DFT results

When aluminum diffusion via vacancies in ordered Ga0.125Al0.875N (Cm) (ion charge: 3, path: the easiest) is calculated with r²SCAN on a learned potential's paths, the activation energy for migration is 2.12 eV.
We ran r2SCAN meta-GGA on GaSiTi4 (P4/mcc) and found that its nearest-neighbour Ga–Ga distance is 2.48 Å, its nearest-neighbour Si–Si distance is 2.48 Å and its minimum Ti–Si interatomic distance is 2.63 Å.
We ran r²SCAN+rVV10 and r²SCAN on Ag2SSe3SiSr (P1) and found that its Fröhlich α (electrons) is 0.998, its electron polaron binding energy is 20 meV, its electron polaron effective mass is 0.28 m_0, its Fröhlich coupling constant α for holes is 1.25, its binding energy of the hole polaron is 25 meV and its hole-polaron mass m_pol is 0.45 m_0.
When fluorite-type CoSi2 is calculated with DFT (PBEsol), the unit cell dimension a is 5.315 Å. Experimentally, it has a = 5.376 Å (fluorite type).
When a Vac_Ga⁰ center (6-fold site) in Ga4Ni3Sr3 (R3m) (cell size N_atoms = 30) is calculated with r2SCAN meta-GGA, the average outward displacement of the defect's nearest neighbors is -0.021 Å and the largest displacement of a host atom is 0.099 Å.
When holes in BaIr2B2 (I4/mmm) is calculated with r²SCAN+SOC (remark: The undoped crystal's own electrons and holes change the coefficient by 10 μV/K or more up to 10²¹ per cm³ at 300 K, up to 10²¹ at 600 K and up to 10²¹ at 900 K, and the second set's often at heavier doping and lower temperature too. Those values hang on the overlap, and on giving electrons and holes the same relaxation time. r2SCAN can close a real gap. HSE06 gives these bands no gap), the (PF/τ)_max (300 K) is 0.55 ×10¹⁰ W/(m K² s), the (PF/τ)_max (600 K) is 1.9 ×10¹⁰ W/(m K² s) and the (PF/τ)_max (900 K) is 3.3 ×10¹⁰ W/(m K² s).
We ran r2SCAN meta-GGA on Al2As6Ba5Cu2Mn2Te2 (I-4m2) and found that its formation energy from the elements is -1.09 eV per atom.
We ran r²SCAN shifted to the HSE06 gap on O8Ra2SrV2 (R3m) and found that its photon energy hν at the 1 per micron onset of direct absorption is 5.36 eV, its calculated excess of the optical onset over the energy gap is 0.03 eV, its photon energy hν at the 10 per micron onset of direct absorption is 5.46 eV, its direct contribution to the absorption coefficient at 589 nm is 0.00 per μm and its ideal solar cell efficiency η (thickness L = 0.5 μm, direct absorption) is 0.0 %.
When cubic Ge(110) covered by orthorhombic Sr2In2O5(100) is calculated with r²SCAN+rVV10 with HSE06 band edges, the VBM of the film relative to the substrate is -1.56 eV and the CBM of the film relative to the substrate is 0.0675 eV.
When AlAuYb (Pnma) is calculated with r2SCAN meta-GGA, the C11 is 132 GPa, the C12 is 50.3 GPa, the C13 is 63.0 GPa, the C22 is 151 GPa, the C23 is 72.9 GPa and the C33 is 122 GPa.
We ran r²SCAN+rVV10 on C2H5Cl3O (Pca21) and found that its mass-specific isochoric heat capacity at 298 K is 0.900 J/(g K).
When CaPtO3 (Pnma) (at 300 K) is calculated with r2SCAN meta-GGA, the cutoff frequency for 50% of the phonon heat transport in 100 nm grains is 82 1/cm and the cutoff frequency for 90% of the phonon heat transport in 100 nm grains is 345 1/cm.